According to DFT-r2SCAN, Sc$_6$SbAs$_5$ (space group C2/m) has an energy above the hull (EAH) of 20 meV/atom, a cohesive energy of 4.92 eV atom⁻¹, a DOS at the Fermi level of 0.12 per eV per atom, a bare Sommerfeld coefficient of 3.4 mJ/(mol K²), a crystallographic density D$_x$ of 4.98 g/cm3 and an E$_{form}$ (SOC) of -1.495 eV atom⁻¹. At the DFT-r2SCAN level, La$_5$Sc$_4$ (space group I4/mmm) shows an energy above the hull (EAH) of 84 meV/atom, a cohesive energy of 3.89 eV atom⁻¹, a DOS at the Fermi level of 1.36 per eV per atom, a bare Sommerfeld coefficient of 28.89 mJ/(mol K²) and a crystallographic density D$_x$ of 5.05 g/cm3. According to DFT-r2SCAN, TaFe$_2$ (space group Fd-3m) has an energy above the hull (EAH) of 0.0 meV/atom, a cohesive energy of 5.84 eV atom⁻¹, a DOS at the Fermi level of 1.00 per eV per atom, a bare Sommerfeld coefficient of 7.11 mJ/(mol K²), a crystallographic density D$_x$ of 12.07 g/cm3 and an E$_{form}$ (SOC) of -0.087 eV atom⁻¹. Measurements on TaFe2 (P63/mmc) find a formation enthalpy of -13.8 kcal/mol (298 K). According to PBEsol+DMFT, Mg$_3$HfTi$_2$Pt$_6$ (space group Cmmm) has a Sommerfeld coefficient γ of 32.77 mJ/(mol K²). At the DFT-r2SCAN level, CaY$_2$Mg$_9$ (space group R-3m) shows an energy above the hull (EAH) of 30 meV/atom, a cohesive energy of 2.22 eV atom⁻¹, a DOS at the Fermi level of 0.72 per eV per atom, a bare Sommerfeld coefficient of 20.5 mJ/(mol K²) and a crystallographic density D$_x$ of 2.30 g/cm3. At the r²SCAN+rVV10 level, In$_2$Po$_3$ (space group Imm2) shows an energy above the hull (EAH) of 8 meV/atom, a cohesive energy of 2.78 eV atom⁻¹, a DOS at the Fermi level of 0.015 per eV per atom, a bare Sommerfeld coefficient of 0.15 mJ/(mol K²), a crystallographic density D$_x$ of 7.40 g/cm3 and an E$_{form}$ (SOC) of -0.196 eV atom⁻¹. According to DFT-r2SCAN, CeO (space group Fm-3m) has an energy above the hull (EAH) of 0.0 meV/atom, a cohesive energy of 6.49 eV atom⁻¹, a DOS at the Fermi level of 0.67 per eV per atom, a bare Sommerfeld coefficient of 3.18 mJ/(mol K²) and a crystallographic density D$_x$ of 8.23 g/cm3. Experimentally, it has a density of 7.9 g/cm³. At the DFT-r2SCAN level, Ni$_2$SnP (space group Pnma) shows an energy above the hull (EAH) of 0.0 meV/atom, a cohesive energy of 4.38 eV atom⁻¹, a DOS at the Fermi level of 0.30 per eV per atom, a bare Sommerfeld coefficient of 2.84 mJ/(mol K²), a crystallographic density D$_x$ of 7.65 g/cm3 and an E$_{form}$ (SOC) of -0.393 eV atom⁻¹. According to DFT-r2SCAN, VRu$_4$Ga$_3$ (space group I4/mmm) has an energy above the hull (EAH) of 1 meV/atom, a cohesive energy of 5.25 eV atom⁻¹, a DOS at the Fermi level of 0.66 per eV per atom, a bare Sommerfeld coefficient of 12.48 mJ/(mol K²) and a crystallographic density D$_x$ of 10.3 g/cm3. At the DFT-r2SCAN level, SnSbO$_4$ (space group Cmmm) shows a heat capacity at constant volume (50 K) of 18.6 J/(mol K), a heat capacity at constant volume (100 K) of 50.4 J/(mol K), a heat capacity at constant volume (200 K) of 94.8 J/(mol K), a heat capacity at constant volume (298 K) of 117.6 J/(mol K), a heat capacity at constant volume (600 K) of 139.8 J/(mol K) and a heat capacity at constant volume (1000 K) of 145.8 J/(mol K). According to DFT-r2SCAN, InO(OH) (space group Pmn21) has a phonon contribution to the entropy (T = 50 K) of 3.6 J/(mol K), a phonon contribution to the entropy (T = 100 K) of 14.8 J/(mol K), a phonon contribution to the entropy (T = 200 K) of 40.0 J/(mol K), a phonon contribution to the entropy (T = 298 K) of 62.0 J/(mol K), a phonon contribution to the entropy (T = 600 K) of 112.0 J/(mol K) and a phonon contribution to the entropy (T = 1000 K) of 155.2 J/(mol K). According to PBEsol+DMFT, Mg$_2$NiSi (space group P6$_3$/mmc) has a Sommerfeld coefficient γ of 4.168 mJ/(mol K²). According to DFT-r2SCAN, CaY$_2$ScCo (space group P4/mmm) has an energy above the hull (EAH) of 147 meV/atom, a cohesive energy of 3.79 eV atom⁻¹, a DOS at the Fermi level of 0.99 per eV per atom, a bare Sommerfeld coefficient of 11.65 mJ/(mol K²) and a crystallographic density D$_x$ of 3.74 g/cm3. At the DFT-r2SCAN level, Hf$_3$MoAl$_8$ (space group R3m) shows an energy above the hull (EAH) of 88 meV/atom, a cohesive energy of 4.84 eV atom⁻¹, a DOS at the Fermi level of 0.38 per eV per atom, a bare Sommerfeld coefficient of 10.8 mJ/(mol K²), a crystallographic density D$_x$ of 7.12 g/cm3 and an E$_{form}$ (SOC) of -0.386 eV atom⁻¹. At the PBEsol+DMFT level, NiGeSb (space group R-3m) shows a Sommerfeld coefficient γ of 2.382 mJ/(mol K²). According to DFT-r2SCAN, ScMn2Pd8 (space group C2/m) has an energy above the hull (EAH) of 30 meV/atom, a cohesive energy of 4.48 eV atom⁻¹, a DOS at the Fermi level of 0.31 per eV per atom, a bare Sommerfeld coefficient of 7.9 mJ/(mol K²) and a crystallographic density D$_x$ of 9.98 g/cm3.